formula	symmetry	functional	result
C14H12BClN2O2	C2/m	r²SCAN+rVV10 shifted to the HSE06 gap	refractive index for 589 nm light polarised at an angle of 30° to the a-axis 1.51; 589 nm refractive index for polarization 22° off the c-axis 2.00; n_b(589 nm) 2.04
Ba2Pt3SnO12	Cm, no. 8	r2SCAN	mean Bader effective charge Q_B of Ba 1.70 e; mean Bader effective charge Q_B of Pt 1.91 e; mean Bader effective charge Q_B of Sn 2.55 e; mean Bader effective charge Q_B of O -0.97 e
YV2Ge2	I4/mmm	OFR2	density of states within about 0.2 eV of the Fermi energy 0.369 states/eV per atom
Ce2Ru3Ge5	Ibam, no. 72	r2SCAN	occupation n_5d per Ce atom 2.3; normalized first moment of the occupied Ce 5d projected density of states about E_F -2.88 eV; occupation n_4f per Ce atom 1.1; normalized first moment of the occupied Ce 4f projected density of states about E_F -0.41 eV; occupation n_4d per Ru atom 7.4; normalized first moment of the occupied Ru 4d projected density of states about E_F -2.45 eV